ordered Sr0.5Ca0.5F (R-3m, #166)
functional: DFT (r2SCAN)
isochoric heat capacity CV at T = 50 K: 12.0 J/(mol K)
isochoric heat capacity CV at T = 100 K: 29.2 J/(mol K)
isochoric heat capacity CV at T = 200 K: 42.6 J/(mol K)
isochoric heat capacity CV at T = 298 K: 46.4 J/(mol K)
isochoric heat capacity CV at T = 600 K: 49.0 J/(mol K)
isochoric heat capacity CV at T = 1000 K: 49.6 J/(mol K)

Bi2TeS2 (R3m, #160)
functional: r2SCAN+rVV10
isochoric heat capacity CV at T = 50 K: 58.5 J/(mol K)
isochoric heat capacity CV at T = 100 K: 95.0 J/(mol K)
isochoric heat capacity CV at T = 200 K: 115.5 J/(mol K)
isochoric heat capacity CV at T = 298 K: 120.5 J/(mol K)
isochoric heat capacity CV at T = 600 K: 123.5 J/(mol K)
isochoric heat capacity CV at T = 1000 K: 124.5 J/(mol K)

double perovskite IrMgLa2O6
functional: DFT (r2SCAN)
isochoric heat capacity CV at T = 50 K: 36 J/(mol K)
isochoric heat capacity CV at T = 100 K: 89 J/(mol K)
isochoric heat capacity CV at T = 200 K: 163 J/(mol K)
isochoric heat capacity CV at T = 298 K: 200 J/(mol K)
isochoric heat capacity CV at T = 600 K: 235 J/(mol K)
isochoric heat capacity CV at T = 1000 K: 244 J/(mol K)

K2S2O7 (C2/c)
functional: DFT (r2SCAN)
isochoric heat capacity CV at T = 50 K: 57 J/(mol K)
isochoric heat capacity CV at T = 100 K: 104 J/(mol K)
isochoric heat capacity CV at T = 200 K: 154 J/(mol K)
isochoric heat capacity CV at T = 298 K: 187 J/(mol K)
isochoric heat capacity CV at T = 600 K: 236 J/(mol K)
isochoric heat capacity CV at T = 1000 K: 258 J/(mol K)

GaInMgS4 (I-4, #82)
functional: DFT (r2SCAN)
isochoric heat capacity CV at T = 50 K: 40.6 J/(mol K)
isochoric heat capacity CV at T = 100 K: 86.1 J/(mol K)
isochoric heat capacity CV at T = 200 K: 137.2 J/(mol K)
isochoric heat capacity CV at T = 298 K: 155.4 J/(mol K)
isochoric heat capacity CV at T = 600 K: 169.4 J/(mol K)
isochoric heat capacity CV at T = 1000 K: 172.9 J/(mol K)

Ta2Ba2TeO10 (Pbca, #61)
functional: DFT (r2SCAN)
isochoric heat capacity CV at T = 50 K: 64 J/(mol K)
isochoric heat capacity CV at T = 100 K: 135 J/(mol K)
isochoric heat capacity CV at T = 200 K: 231 J/(mol K)
isochoric heat capacity CV at T = 298 K: 285 J/(mol K)
isochoric heat capacity CV at T = 600 K: 345 J/(mol K)
isochoric heat capacity CV at T = 1000 K: 363 J/(mol K)

BaZnOSe (P3m1)
functional: DFT (r2SCAN)
isochoric heat capacity CV at T = 50 K: 35.6 J/(mol K)
isochoric heat capacity CV at T = 100 K: 62.8 J/(mol K)
isochoric heat capacity CV at T = 200 K: 84.0 J/(mol K)
isochoric heat capacity CV at T = 298 K: 91.6 J/(mol K)
isochoric heat capacity CV at T = 600 K: 97.6 J/(mol K)
isochoric heat capacity CV at T = 1000 K: 98.8 J/(mol K)

AsS2 (P21, #4)
functional: r2SCAN+rVV10
isochoric heat capacity CV at T = 50 K: 19.5 J/(mol K)
isochoric heat capacity CV at T = 100 K: 39.6 J/(mol K)
isochoric heat capacity CV at T = 200 K: 59.7 J/(mol K)
isochoric heat capacity CV at T = 298 K: 66.9 J/(mol K)
isochoric heat capacity CV at T = 600 K: 72.6 J/(mol K)
isochoric heat capacity CV at T = 1000 K: 74.1 J/(mol K)

Pd7Se2 (P21/c, #14)
functional: DFT (r2SCAN)
isochoric heat capacity CV at T = 50 K: 98.1 J/(mol K)
isochoric heat capacity CV at T = 100 K: 171.0 J/(mol K)
isochoric heat capacity CV at T = 200 K: 208.8 J/(mol K)
isochoric heat capacity CV at T = 298 K: 216.9 J/(mol K)
isochoric heat capacity CV at T = 600 K: 222.3 J/(mol K)
isochoric heat capacity CV at T = 1000 K: 224.1 J/(mol K)

Ag4MnTe4 (I-42m)
functional: r2SCAN+rVV10
isochoric heat capacity CV at T = 50 K: 122.4 J/(mol K)
isochoric heat capacity CV at T = 100 K: 185.4 J/(mol K)
isochoric heat capacity CV at T = 200 K: 213.3 J/(mol K)
isochoric heat capacity CV at T = 298 K: 219.6 J/(mol K)
isochoric heat capacity CV at T = 600 K: 223.2 J/(mol K)
isochoric heat capacity CV at T = 1000 K: 224.1 J/(mol K)

CaN2H4 (P21/c, #14)
functional: DFT (r2SCAN)
isochoric heat capacity CV at T = 50 K: 14.0 J/(mol K)
isochoric heat capacity CV at T = 100 K: 41.3 J/(mol K)
isochoric heat capacity CV at T = 200 K: 79.8 J/(mol K)
isochoric heat capacity CV at T = 298 K: 99.4 J/(mol K)
isochoric heat capacity CV at T = 600 K: 123.9 J/(mol K)
isochoric heat capacity CV at T = 1000 K: 138.6 J/(mol K)

ordered Ba0.5Sr0.5As2 (Pm, #6)
functional: r2SCAN+rVV10
isochoric heat capacity CV at T = 50 K: 31.5 J/(mol K)
isochoric heat capacity CV at T = 100 K: 56.1 J/(mol K)
isochoric heat capacity CV at T = 200 K: 69.0 J/(mol K)
isochoric heat capacity CV at T = 298 K: 72.0 J/(mol K)
isochoric heat capacity CV at T = 600 K: 74.1 J/(mol K)
isochoric heat capacity CV at T = 1000 K: 74.7 J/(mol K)

Os2USi2 (I4/mmm, #139)
functional: DFT (r2SCAN)
isochoric heat capacity CV at T = 50 K: 33.5 J/(mol K)
isochoric heat capacity CV at T = 100 K: 65.0 J/(mol K)
isochoric heat capacity CV at T = 200 K: 97.5 J/(mol K)
isochoric heat capacity CV at T = 298 K: 110.5 J/(mol K)
isochoric heat capacity CV at T = 600 K: 120.5 J/(mol K)
isochoric heat capacity CV at T = 1000 K: 123.0 J/(mol K)

Ni2TiAl (Fm-3m)
functional: DFT (r2SCAN)
isochoric heat capacity CV at T = 50 K: 20.8 J/(mol K)
isochoric heat capacity CV at T = 100 K: 52.8 J/(mol K)
isochoric heat capacity CV at T = 200 K: 82.0 J/(mol K)
isochoric heat capacity CV at T = 298 K: 90.8 J/(mol K)
isochoric heat capacity CV at T = 600 K: 97.6 J/(mol K)
isochoric heat capacity CV at T = 1000 K: 98.8 J/(mol K)

In2SrBa2As4 (C2/m, #12)
functional: r2SCAN+rVV10
isochoric heat capacity CV at T = 50 K: 107.1 J/(mol K)
isochoric heat capacity CV at T = 100 K: 176.4 J/(mol K)
isochoric heat capacity CV at T = 200 K: 210.6 J/(mol K)
isochoric heat capacity CV at T = 298 K: 217.8 J/(mol K)
isochoric heat capacity CV at T = 600 K: 223.2 J/(mol K)
isochoric heat capacity CV at T = 1000 K: 224.1 J/(mol K)

CdCN2 (R-3m, #166)
functional: DFT (r2SCAN)
isochoric heat capacity CV at T = 50 K: 15.6 J/(mol K)
isochoric heat capacity CV at T = 100 K: 36.4 J/(mol K)
isochoric heat capacity CV at T = 200 K: 58.4 J/(mol K)
isochoric heat capacity CV at T = 298 K: 69.2 J/(mol K)
isochoric heat capacity CV at T = 600 K: 84.0 J/(mol K)
isochoric heat capacity CV at T = 1000 K: 92.0 J/(mol K)

GaAgSiSe4 (I-4, #82)
functional: r2SCAN+rVV10
isochoric heat capacity CV at T = 50 K: 63.0 J/(mol K)
isochoric heat capacity CV at T = 100 K: 110.6 J/(mol K)
isochoric heat capacity CV at T = 200 K: 148.4 J/(mol K)
isochoric heat capacity CV at T = 298 K: 161.0 J/(mol K)
isochoric heat capacity CV at T = 600 K: 170.8 J/(mol K)
isochoric heat capacity CV at T = 1000 K: 173.6 J/(mol K)

PtPdS2 (Pmmm, #47)
functional: DFT (r2SCAN)
isochoric heat capacity CV at T = 50 K: 22.8 J/(mol K)
isochoric heat capacity CV at T = 100 K: 46.4 J/(mol K)
isochoric heat capacity CV at T = 200 K: 75.6 J/(mol K)
isochoric heat capacity CV at T = 298 K: 86.8 J/(mol K)
isochoric heat capacity CV at T = 600 K: 96.4 J/(mol K)
isochoric heat capacity CV at T = 1000 K: 98.4 J/(mol K)

InCo4CuSe8 (F-43m, #216)
functional: DFT (r2SCAN)
isochoric heat capacity CV at T = 50 K: 77 J/(mol K)
isochoric heat capacity CV at T = 100 K: 199 J/(mol K)
isochoric heat capacity CV at T = 200 K: 295 J/(mol K)
isochoric heat capacity CV at T = 298 K: 323 J/(mol K)
isochoric heat capacity CV at T = 600 K: 343 J/(mol K)
isochoric heat capacity CV at T = 1000 K: 347 J/(mol K)

Ba2Ag2TeSeF2 (P4mm)
functional: DFT (r2SCAN)
isochoric heat capacity CV at T = 50 K: 96.0 J/(mol K)
isochoric heat capacity CV at T = 100 K: 152.8 J/(mol K)
isochoric heat capacity CV at T = 200 K: 184.8 J/(mol K)
isochoric heat capacity CV at T = 298 K: 192.8 J/(mol K)
isochoric heat capacity CV at T = 600 K: 197.6 J/(mol K)
isochoric heat capacity CV at T = 1000 K: 199.2 J/(mol K)

NaBaScB2O6 (R-3, #148)
functional: DFT (r2SCAN)
isochoric heat capacity CV at T = 50 K: 38 J/(mol K)
isochoric heat capacity CV at T = 100 K: 91 J/(mol K)
isochoric heat capacity CV at T = 200 K: 153 J/(mol K)
isochoric heat capacity CV at T = 298 K: 187 J/(mol K)
isochoric heat capacity CV at T = 600 K: 238 J/(mol K)
isochoric heat capacity CV at T = 1000 K: 258 J/(mol K)

TbCuSO7H3 (Pnma, #62)
functional: DFT (r2SCAN)
isochoric heat capacity CV at T = 50 K: 38 J/(mol K)
isochoric heat capacity CV at T = 100 K: 84 J/(mol K)
isochoric heat capacity CV at T = 200 K: 152 J/(mol K)
isochoric heat capacity CV at T = 298 K: 196 J/(mol K)
isochoric heat capacity CV at T = 600 K: 260 J/(mol K)
isochoric heat capacity CV at T = 1000 K: 287 J/(mol K)

C12H24CaCl2N6O7 (C2, #5)
functional: r2SCAN+rVV10
isochoric heat capacity CV at T = 50 K: 135 J/(mol K)
isochoric heat capacity CV at T = 100 K: 250 J/(mol K)
isochoric heat capacity CV at T = 200 K: 400 J/(mol K)
isochoric heat capacity CV at T = 298 K: 525 J/(mol K)
isochoric heat capacity CV at T = 600 K: 811 J/(mol K)
isochoric heat capacity CV at T = 1000 K: 1004 J/(mol K)

Au3AsS3 (R3c, #161)
functional: DFT (r2SCAN)
isochoric heat capacity CV at T = 50 K: 72.8 J/(mol K)
isochoric heat capacity CV at T = 100 K: 107.8 J/(mol K)
isochoric heat capacity CV at T = 200 K: 146.3 J/(mol K)
isochoric heat capacity CV at T = 298 K: 160.3 J/(mol K)
isochoric heat capacity CV at T = 600 K: 170.8 J/(mol K)
isochoric heat capacity CV at T = 1000 K: 172.9 J/(mol K)